Simulation summary

We ran r2SCAN on trigonal HfO₆WZr [P312] (remark: doubtful: the cells may be in different spin or electronic states, so their differences needn't come from the stated change) and found that its lowest optical phonon frequency at Γ (imaginary shown as negative) is 53.14 cm-1.
We ran r²SCAN+U+rVV10 on monoclinic Mn₃O₁₂Se₄ [P2₁/c] and found that its density is 4.42 g/cm^3 and its E_hull (compound itself excluded from the hull) is 68 meV per atom.
When orthorhombic CaIrSnZn [Amm2] is calculated with r2SCAN, the density of states at the Fermi level with spin-orbit coupling is 0.47 per eV per atom.
When KLiGa2S4 [I-4] is calculated with PET-OMAD-S (machine-learned potential), the formation energy per atom is -0.97 eV/atom.
We ran r2SCAN on orthorhombic AlCo₂Gd₆ [Immm] and found that its average volume per atom is 25.7 Å³/atom.
When monoclinic Al₆CuRu₂ [C2/m] (-1.2% strain applied along the [100] axis) is calculated with PBEsol, the electronic DOS in a window of about ±0.2 eV centered on the Fermi energy is 0.211 states/eV per atom, the strain energy per atom is 1.461 meV per atom and the uniaxial tensile stress (negative in compression) is -2.685 GPa.
We ran WC on trigonal Cd₃SSe₅Zn₃ [P3m1] and found that its directionally averaged hole effective mass (harmonic mean) is 0.224 m_e.
We ran r2SCAN on M-NbNdO₄ and found that its bulk elastic modulus is 125 GPa.
When KBH4 [P42/nmc] is calculated with r²SCAN0, the calculated E_gap is 8.38 eV.
When orthorhombic Ge₂La₅Pd₂ [Cmce] is calculated with r2SCAN, the N_5d(EF) of La in states/(eV·La atom) is 1.02, the N_4f(EF) of La in states/(eV·La atom) is 0.10, the N_4d(EF) of Pd in states/(eV·Pd atom) is 0.13, the N_4s(EF) of Ge in states/(eV·Ge atom) is 0.038 and the N_4p(EF) of Ge in states/(eV·Ge atom) is 0.34.
When HoRu4B4 [I41/acd] is calculated with r2SCAN, the electronic density of states at the Fermi level N(EF) is 0.77 per eV per atom.
We ran PBEsol on Ti4W [I4/m] and found that its lowest optical phonon frequency at Γ (imaginary shown as negative) is 96.69 cm-1.
We ran r²SCAN+U on trigonal FeO₈RbS₂ [P3̄] and found that its average volume per atom is 14.3 Å³/atom.
When hexagonal La₅PPb₃ [P6₃/mcm] is calculated with HSE06+SOC, the intrinsic carrier concentration at 300 K is 3e+19 cm⁻³, the intrinsic carrier concentration at 600 K is 1.3e+20 cm⁻³ and the intrinsic carrier concentration at 900 K is 2.8e+20 cm⁻³.
When PtSbS4 [C2/m] is calculated with r²SCAN+rVV10, the rigidity modulus is 18.3 GPa, the modulus of elasticity in tension is 47.7 GPa, the Poisson's ratio is 0.30, the density is 5.81 g/cm^3, the bulk modulus is 31.3 GPa and the universal elastic anisotropy index is 3.2.
We ran r2SCAN on orthorhombic Al₂GeS [Pna2₁] and found that its average volume per atom is 21.9 Å³/atom.
We ran r2SCAN on orthorhombic Ge₃La₂Pd₃ [Pmmn] and found that its ħω_p is 3.54 eV, its √⟨v_F²⟩ is 4.32 ×10⁵ m/s, its electrical resistivity times electron MFP is 18.2 ×10⁻¹⁶ Ω m², its min. plasma freq. is 2.63 eV, its maximum plasma frequency is 4.02 eV and its ρλ product along the best axis is 14.4 ×10⁻¹⁶ Ω m².
When rhombohedral CuHgSTe [R3m] is calculated with AM05, the calculated E_gap is 0.00 eV.
We ran r²SCAN+rVV10 on the (101̄0) facet of trigonal Cd₃STe₂ [P3m1] and found that its E_surf is 0.48 J m-2.
When interstitial O (Oᵢ) in triclinic AlO₄V [P1̄] is calculated with r²SCAN with HSE06 band edges, the (−/0) CTL above the VBM is 2.52 eV, the (−/0) CTL below the CBM is 2.20 eV, the (2−/−) CTL above the VBM is 2.70 eV and the (2−/−) CTL below the CBM is 2.02 eV.
When Pt₃Sn(111)/TaN-terminated tantalum nitride (112̄1) (ε-TaN type) is calculated with r²SCAN+rVV10 (remark: this method failed its lab check), the work of separation (WoS) is 2.97 J m-2, the work of adhesion (capped at twice the metal surface energy) is 2.97 J m-2 and the Young–Dupré contact angle is 42 deg.
We ran r²SCAN+SOC on holes in TiSnO4 [I-4m2] and found that its 600 K Seebeck coefficient when doped to 1e+18 carriers per cubic centimeter is 816 uV/K, its 600 K Seebeck coefficient when doped to 1e+19 carriers per cubic centimeter is 618 uV/K, its 600 K Seebeck coefficient when doped to 1e+20 carriers per cubic centimeter is 420 uV/K and its 600 K Seebeck coefficient when doped to 1e+21 carriers per cubic centimeter is 222 uV/K.
When Ba2RhZn3Ge4 [P-4m2] is calculated with r2SCAN, the ħω_p is 4.30 eV, the √⟨v_F²⟩ is 5.02 ×10⁵ m/s, the electrical resistivity times electron MFP is 16.3 ×10⁻¹⁶ Ω m², the min. plasma freq. is 2.49 eV, the maximum plasma frequency is 4.96 eV and the ρλ product along the best axis is 12.6 ×10⁻¹⁶ Ω m².
We ran HSE06 on the Al–Al complex (Al_Zn–Al_Zn) in sphalerite (SZn) and found that its μ_spin(q = +2) is 0 μB and its μ_spin(q = 0) is 0 μB.